r2SCAN+rVV10 shifted to the HSE06 gap run on Pb2Tl2Se3 in C2/m finished: refractive index at long wavelengths = 3.71, electronic permittivity = 13.8, refractive index at 589 nm = 5.07, birefringence at long wavelengths = 0.272, birefringence at 589 nm = 0.761, onset of direct absorption at 1 per μm = 1.41 eV